At the r2SCAN level, molybdenum dioxydifluoride [Cmcm, #63] shows a unit cell volume (Z = 4) of 266.6 Å³ and a volume per atom of 13.33 Å³.

According to r²SCAN+rVV10, O<sub>6</sub>Sn<sub>2</sub>Ta [Cmmm, #65] has a unit cell volume (36 atoms) of 450.0 Å³ and a volume per atom of 12.50 Å³.